Computed values

Task: estimate the r²SCAN result for InMo4S8 (space group F-43m) (remark: has imaginary modes; may be too low, without LO-TO splitting).
Answer: ω_max 470 cm-1

Task: estimate the r2SCAN+U result for Co2GeO3 (space group P-1).
Answer: ω_max 692 cm-1, ω_LO,max at Γ 689 cm-1, average phonon frequency 305 cm-1, T_D derived from the average phonon frequency 585 K, widest phononic band gap 21 cm-1 and zero-point vibrational energy 56.7 meV/atom

Task: estimate the r²SCAN result for cubic antiperovskite Ca3SnO (remark: may be too low, without LO-TO splitting).
Answer: ω_max 402 cm-1

Q: What does r²SCAN give for Mn (space group P4132)?
A: The ω_max is 304 cm-1, the average phonon frequency is 184 cm-1, the T_D derived from the average phonon frequency is 354 K, the widest phononic band gap is 26 cm-1, the zero-point vibrational energy is 34.3 meV/atom and the c_v at 298 K is 0.423 J/g·K.
When it is measured, the Debye temperature is 330 K (β, resistivity, from data between one third of the Debye temperature and the Debye temperature).

Task: estimate the r2SCAN+rVV10 result for GeSe2F5 (space group C2/m) (remark: has imaginary modes; may be too low, without LO-TO splitting).
Answer: ω_max 714 cm-1

Q: What does r2SCAN+rVV10 give for Ba3LaScS6 (space group R-3c)?
A: The ω_max is 336 cm-1, the ω_LO,max at Γ is 336 cm-1, the average phonon frequency is 168 cm-1, the T_D derived from the average phonon frequency is 322 K, the widest phononic band gap is 0 cm-1 and the zero-point vibrational energy is 31.2 meV/atom.

Q: What does r²SCAN give for Ba3Sc2O5F2 (space group I4/mmm)?
A: The ω_max is 747 cm-1, the ω_LO,max at Γ is 747 cm-1, the average phonon frequency is 259 cm-1, the T_D derived from the average phonon frequency is 497 K, the widest phononic band gap is 26 cm-1 and the zero-point vibrational energy is 48.2 meV/atom.

Q: What does r²SCAN give for Y2Rh6BC (space group Fm-3m)?
A: The ω_max is 628 cm-1, the average phonon frequency is 223 cm-1, the T_D derived from the average phonon frequency is 427 K, the widest phononic band gap is 140 cm-1, the zero-point vibrational energy is 41.4 meV/atom and the c_v at 298 K is 0.270 J/g·K.

Task: estimate the r²SCAN result for SrAl2SiO6 (space group C2/c).
Answer: ω_max 1137 cm-1 and ω_LO,max at Γ 1137 cm-1

Task: estimate the r²SCAN result for BiMg2O4 (space group Fd-3m) (remark: may be too low, without LO-TO splitting).
Answer: ω_max 625 cm-1

Task: estimate the r²SCAN result for K3Sc(PO4)2 (space group P-3).
Answer: ω_max 1182 cm-1 and ω_LO,max at Γ 1182 cm-1

Q: What does r²SCAN give for KBeP3O9 (space group P212121)?
A: The ω_max is 1381 cm-1, the ω_LO,max at Γ is 1381 cm-1, the average phonon frequency is 540 cm-1, the T_D derived from the average phonon frequency is 1036 K, the widest phononic band gap is 82 cm-1 and the zero-point vibrational energy is 100.5 meV/atom.

Task: estimate the r²SCAN result for AgV2O6 (space group P-1).
Answer: ω_max 889 cm-1, average phonon frequency 382 cm-1, T_D derived from the average phonon frequency 733 K, widest phononic band gap 9 cm-1, zero-point vibrational energy 71.0 meV/atom and c_v at 298 K 0.545 J/g·K

Q: What does r2SCAN+U give for FeAuF6 (space group R-3)?
A: The ω_max is 584 cm-1, the ω_LO,max at Γ is 578 cm-1, the average phonon frequency is 265 cm-1, the T_D derived from the average phonon frequency is 508 K, the widest phononic band gap is 41 cm-1 and the zero-point vibrational energy is 49.3 meV/atom.

Q: What does r2SCAN+rVV10 give for CsKSiSeS2 (space group C2/m)?
A: The ω_max is 588 cm-1, the ω_LO,max at Γ is 588 cm-1, the average phonon frequency is 185 cm-1, the T_D derived from the average phonon frequency is 355 K, the widest phononic band gap is 89 cm-1 and the zero-point vibrational energy is 34.5 meV/atom.

Q: What does r²SCAN give for double perovskite Sm2MgIrO6 (remark: may be too low, without LO-TO splitting)?
A: The ω_max is 690 cm-1.

Task: estimate the r²SCAN result for Pr2Ru2O7 (praseodymium ruthenate) (space group Fd-3m) (remark: may be too low, without LO-TO splitting).
Answer: ω_max 634 cm-1

Q: What does r²SCAN give for TlBa2CuHgO5 (space group I4mm) (remark: has imaginary modes; may be too low, without LO-TO splitting)?
A: The ω_max is 614 cm-1.

Task: estimate the r2SCAN+rVV10 result for Ba2Ca2P2O (space group I4/mmm).
Answer: ω_max 441 cm-1, ω_LO,max at Γ 411 cm-1, average phonon frequency 183 cm-1, T_D derived from the average phonon frequency 351 K, widest phononic band gap 14 cm-1 and zero-point vibrational energy 34.1 meV/atom

Q: What does r²SCAN give for ilmenite-type magnesium metastannate?
A: The ω_max is 693 cm-1, the ω_LO,max at Γ is 693 cm-1, the average phonon frequency is 382 cm-1, the T_D derived from the average phonon frequency is 733 K, the widest phononic band gap is 0 cm-1 and the zero-point vibrational energy is 71.1 meV/atom.

Q: What does r²SCAN give for BiMg2IrO8 (space group Cmmm) (remark: may be too low, without LO-TO splitting)?
A: The ω_max is 791 cm-1.

Task: estimate the r2SCAN+rVV10 result for Hg2CdTe2S (space group Cmc21) (remark: may be too low, without LO-TO splitting).
Answer: ω_max 276 cm-1

Q: What does r²SCAN give for GdBi2AuO6 (space group P2/m)?
A: The ω_max is 625 cm-1, the ω_LO,max at Γ is 616 cm-1, the average phonon frequency is 282 cm-1, the T_D derived from the average phonon frequency is 541 K, the widest phononic band gap is 0 cm-1 and the zero-point vibrational energy is 52.4 meV/atom.

Q: What does r²SCAN give for Sr3Ta2O8 (space group C2/c)?
A: The ω_max is 778 cm-1, the ω_LO,max at Γ is 778 cm-1, the average phonon frequency is 331 cm-1, the T_D derived from the average phonon frequency is 635 K, the widest phononic band gap is 23 cm-1 and the zero-point vibrational energy is 61.6 meV/atom.

Q: What does r²SCAN give for YAu2(SO4)4 (space group C2/m)?
A: The ω_max is 1323 cm-1, the ω_LO,max at Γ is 1282 cm-1, the average phonon frequency is 498 cm-1, the T_D derived from the average phonon frequency is 956 K, the widest phononic band gap is 195 cm-1 and the zero-point vibrational energy is 92.7 meV/atom.

Q: What does r2SCAN+rVV10 give for Ba2InGaSe5 (space group Cmc21)?
A: The ω_max is 282 cm-1, the ω_LO,max at Γ is 282 cm-1, the average phonon frequency is 122 cm-1, the T_D derived from the average phonon frequency is 234 K, the widest phononic band gap is 15 cm-1 and the zero-point vibrational energy is 22.7 meV/atom.

Task: estimate the r²SCAN result for Pb2VO2F5 (space group P-1).
Answer: ω_max 952 cm-1, ω_LO,max at Γ 952 cm-1, average phonon frequency 264 cm-1, T_D derived from the average phonon frequency 506 K, widest phononic band gap 258 cm-1 and zero-point vibrational energy 49.1 meV/atom

Task: estimate the r2SCAN+U result for CaFe2Sb2(PO4)6 (space group R-3).
Answer: ω_max 1297 cm-1, ω_LO,max at Γ 1292 cm-1, average phonon frequency 500 cm-1, T_D derived from the average phonon frequency 958 K, widest phononic band gap 256 cm-1 and zero-point vibrational energy 92.9 meV/atom

Task: estimate the r²SCAN result for Ca2Bi2O2S3 (space group C2/m).
Answer: ω_max 573 cm-1, ω_LO,max at Γ 573 cm-1, average phonon frequency 206 cm-1, T_D derived from the average phonon frequency 396 K, widest phononic band gap 56 cm-1 and zero-point vibrational energy 38.4 meV/atom

Q: What does r2SCAN+rVV10 give for Nd4Sb3 (space group I-43d)?
A: The ω_max is 154 cm-1, the average phonon frequency is 102 cm-1, the T_D derived from the average phonon frequency is 195 K, the widest phononic band gap is 21 cm-1, the zero-point vibrational energy is 18.9 meV/atom and the c_v at 298 K is 0.181 J/g·K.

Task: estimate the r2SCAN+U result for TiV3O9 (space group Cc).
Answer: ω_max 1009 cm-1, average phonon frequency 389 cm-1, T_D derived from the average phonon frequency 747 K, widest phononic band gap 146 cm-1, zero-point vibrational energy 72.4 meV/atom and c_v at 298 K 0.691 J/g·K

Task: estimate the r²SCAN result for MgInAlO4 (space group P4122).
Answer: ω_max 762 cm-1, ω_LO,max at Γ 762 cm-1, average phonon frequency 408 cm-1, T_D derived from the average phonon frequency 783 K, widest phononic band gap 0 cm-1 and zero-point vibrational energy 75.9 meV/atom